Calculated properties

LaGe5 in Immm, No. 71 by r2SCAN meta-GGA → colour CIELAB (L*) 85, colour CIELAB (a*) 0.00, colour CIELAB (b*) 1, colour CIELAB (C*) 1